Simulation summary

Crystal & Symmetry & Theory & Result \\
\hline
Fe-Co-Pt-Ni compound Fe$_{5}$CoPtNi$_{5}$ & #8 & DFT (PBEsol) & volume of the unit cell 268.7 Å³; number of atoms in the cell 24 \\
Ag-Pd-Sn compound AgPd$_{2}$Sn & #216 & SCAN & volume of the unit cell (Z = 4) 265.8 Å³ \\
SnPbCSe & #156 & DFT-LDA & volume of the unit cell (4 atoms) 92.46 Å³; volume per atom 23.11 Å³ \\
SrThN$_{2}$ (strontium thorium nitride) & #166 & r²SCAN+rVV10 & volume of the unit cell (hexagonal axes, Z = 3) 217.4 Å³ \\